Formula, Space group, Functional, "Single-layer thickness (outermost atoms, center to center) [Å]", Single-layer strain on separation from the parent crystal [%], Bulk layer spacing d [Å], Minimum interlayer atom–atom distance [Å]
Co2TiSe3, P21/m, r2SCAN+rVV10, 3.44, 0.0, 6.27, 3.61